We ran r²SCAN+rVV10 on Fm-3m Fe3Al(110) on Cmcm BaPdS2(110) (remark: this method failed a lab check: work of separation) and found that its work of separation is 1.97 J/m2.
When the MoN (10-10)/HoAs (100) interface is calculated with r²SCAN+rVV10, the work of separation is 1.73 J/m2 and the minimum atom–atom distance between film and substrate is 2.30 angstrom.
When the Sn (110)/LiPd (0001) interface, lattice match 3 is calculated with r²SCAN+rVV10, the work of separation is 2.19 J/m2, the minimum atom–atom distance between film and substrate is 2.57 angstrom and the ΔΦ (film relative to the substrate) is -0.647 eV.
When the RuO2 (110)/PtO2 (110) interface is calculated with r²SCAN+rVV10 (remark: this method failed a lab check: work of separation), the work of separation is 3.47 J/m2.